[r2SCAN+rVV10] BiNiLa2 (Pnma, orthorhombic): mean atoms-in-molecules (AIM) charge on La = 1.23 e, mean atoms-in-molecules (AIM) charge on Ni = -0.93 e, mean atoms-in-molecules (AIM) charge on Bi = -1.54 e
[DFT (r2SCAN)] LaMgRh4 (F-43m): mean atoms-in-molecules (AIM) charge on La = 1.42 e, mean atoms-in-molecules (AIM) charge on Mg = 1.58 e, mean atoms-in-molecules (AIM) charge on Rh = -0.75 e